DFT results

Within DFT (r2SCAN), Ca2 Si1 (Fm-3m) is found to have a unit cell volume of 367.2 Å³ and a number of formula units Z of 4.
Ge1 Sb2 Te4 (R3m) was studied in r²SCAN+rVV10, where its unit cell volume (hexagonal axes, 21 atoms) equals 653.9 Å³.
Ga2 N1 P1 (P3m1) was studied in MACE-MPA-0 (machine-learned potential), where its unit cell volume (Z = 1) equals 64.39 Å³.
Within r²SCAN+rVV10, Ba2 Ge1 Te4 (P21/m) is found to have a unit-cell volume (Z = 2) of 530.5 Å³.
Ge1 Pt1 Zn1 (Pnma) was studied in DFT (r2SCAN), where its unit cell volume (12 atoms) equals 194.5 Å³.
Within AM05, O4 Sn1 Zn2 (I-42m) is found to have a conventional cell volume (14 atoms) of 196.7 Å³.
Within EAM (force field), Co7 Fe1 (Pmm2) is found to have a cell volume of 89.24 Å³, a number of formula units Z of 1 and a volume per atom of 11.15 Å³.
Within PET-OMat-S (machine-learned potential), Al12 Co2 Ir1 Pt1 (Pm) is found to have a volume of the unit cell of 243.8 Å³ and a number of atoms in the cell of 16.
Within DFT (LDA), inverse perovskite Ba3PbO is found to have a volume of the unit cell (5 atoms) of 155.1 Å³.
Within PET-MAD-S 1.6 (machine-learned potential), As4 B3 In1 (P-4m2) is found to have a unit cell volume (Z = 1) of 133.4 Å³ and a volume per atom of 16.67 Å³.
Within WC, NiAs-type RhBi is found to have a cell volume V (Z = 2) of 85.20 Å³.
Bi1 Cs1 In1 (P4/nmm) was studied in r²SCAN+rVV10, where its unit cell volume equals 251.2 Å³ and its number of atoms in the cell equals 6.
Within SevenNet-l3i5 (machine-learned potential), Al1 In3 O6 (R3) is found to have a conventional cell volume (hexagonal axes) of 358.5 Å³ and a number of formula units Z of 3.
CaF2 (P42/mnm) was studied in PBEsol+D3(BJ), where its unit cell volume (Z = 2) equals 92.05 Å³.
Within DFT (r2SCAN), C1 Ga1 Ta1 (P3m1) is found to have a cell volume of 79.14 Å³, a number of formula units Z of 2 and a volume per atom of 13.19 Å³.
La4 O4 S1 Te1 (Cmmm) was studied in r²SCAN+rVV10, where its unit cell volume equals 418.5 Å³ and its number of formula units Z equals 2.